According to r²SCAN, Ba$_{2}$CaUO$_{6}$ (space group P2$_{1}$/c, monoclinic) has a wavenumber of the strongest IR band of 517 1/cm, a band strength A of the most intense infrared absorption of 1422 km/mol per formula unit, a total integrated infrared absorption intensity per unit volume of 48.37 km/mol per Å³, a fraction of the total IR intensity in the strongest line of 18 % and a highest zone-centre vibrational wavenumber excluding the longitudinal-optical (LO) shift of 731 1/cm.